DFT results

Compound  Symmetry  Case  Functional  Atomic volume [Å³/atom]
LiSiNO  R3m  -  r2SCAN meta-GGA  9.5
cadmium arsenide CdAs2  I4122  biaxial ε_∥ = -1%, (001) plane  DFT-LDA  23.8
lanthanum gold oxide LaAuO  P4/nmm  -  r2SCAN meta-GGA  20.7
magnesium yttrium rhodium silicide Mg3Y3RhSi2  P-62m  -  PET-OMat-S (machine-learned potential)  21.3